First-principles data

According to r²SCAN, monoclinic ordered KGa0.5Al0.5O2 (P2/m) (remark: without LO-TO splitting) has a highest-frequency Γ mode without LO–TO splitting of 595 cm-1.

According to r²SCAN, tetragonal TiTa2Mn3 (P4/mmm) has an electric field gradient (EFG) Vzz at titanium nuclei of -0.56 ×10²¹ V/m², an EFG asymmetry parameter η at the Ti site of 0.00, an absolute value of eQV_zz/h at the titanium nucleus of 3.37 MHz, a highest nuclear quadrupole resonance frequency of titanium of 0.722 MHz, an electric field gradient (EFG) Vzz at tantalum nuclei of 2.08 ×10²¹ V/m² and an EFG asymmetry parameter η at the Ta site of 0.00.

At the r2SCAN+U+rVV10 shifted to the HSE06 gap level, WSCl4 (P-1) shows a refractive index (589 nm, 32° from c) of 2.36, a 589 nm refractive index along an indicatrix axis inclined at 56° to a of 2.46 and a refractive index at 589 nm in a direction 25° from the b axis of 2.64.

At the r²SCAN level, orthorhombic MnCo3B2 (Fmm2) shows an average volume per atom of 8.9 A^3/atom.

At the r2SCAN+rVV10 level, triclinic C10H12MoO2S4 (P-1) shows an electric field gradient (EFG) Vzz at molybdenum nuclei of -15.7 ×10²¹ V/m², an EFG asymmetry parameter η at the Mo site of 0.36, an absolute value of eQV_zz/h at the molybdenum nucleus of 8.34 MHz and a highest nuclear quadrupole resonance frequency of molybdenum of 2.44 MHz.

According to HSE06, cubic CdIrNiPb (F-43m) has a lowest optical phonon frequency at Γ (imaginary shown as negative) of 66.59 cm-1.

According to GGA-PBEsol, the Fe_i defect in hexagonal V12Al3C8 (P6_3/mcm) has a Fe binding energy (one added atom) of -3.08 eV, a change in cell volume induced by one extra iron atom of 11.2 Å3 and a total magnetic moment of the cell with one extra Fe atom relative to the pristine cell of 1.27 μB.

At the r²SCAN level, Cr3Rh7 (C2/m) shows a crystal density of 10.71 g/cm3, a decomposition energy ΔEd (compound minus competing phases) of 11 meV atom⁻¹, a cohesion energy of 4.98 eV per atom and a DOS(EF) of 0.90 per eV per atom.

At the MACE-MPA-0+D3(BJ) (machine-learned potential) level, an atomically thin sheet of monoclinic ordered W0.2Mo0.8S0.8Se1.2 (Cm) (thickness of 2 layers) shows an energy of cleavage of 0.52 J/m².

At the r2SCAN+rVV10 level, triclinic C18H10ClN3O3 (P-1) shows a 2p-projected electron count per C site in the occupied bands of 2.6, a VBM-referenced center of mass of the occupied C 2p partial DOS of -5.29 eV, a 1s-projected electron count per H site in the occupied bands of 0.7, a VBM-referenced center of mass of the occupied H 1s partial DOS of -5.99 eV, a 2p-projected electron count per O site in the occupied bands of 4.4 and a VBM-referenced center of mass of the occupied O 2p partial DOS of -4.61 eV.

According to PET-MAD-S 1.6 (machine-learned potential), the (010) surface of Sr3Pd2Sn3 (C2/m) (7.0 Å film) has a surface energy per unit area of 1.04 J/m².

At the HSE06 level, monoclinic RbAcSnS3 (P2_1/m) shows a calculated bandgap energy of 1.68 eV.

According to r2SCAN+rVV10, C2PCl9 (R-3m) has an energy spacing of the two uppermost valence bands of 0.07 eV.

According to r2SCAN+rVV10, Sr3TaAs4 (Pnma) has a 4d-projected local density of states at the Fermi level per eV per strontium atom of 0.044, a 5d-projected local density of states at the Fermi level per eV per tantalum atom of 0.20, a 4s-projected local density of states at the Fermi level per eV per arsenic atom of 0.010 and a 4p-projected local density of states at the Fermi level per eV per arsenic atom of 0.10.

According to WC, hexagonal SrPtCu (P-6m2) has an average volume per atom of 21.8 A^3/atom.

At the GGA-PBEsol level, rhombohedral ordered In0.375Ga0.625As (R3m) (R3m atomic arrangement with 38% mixed pairs) shows a heat of formation of -0.24 eV per atom.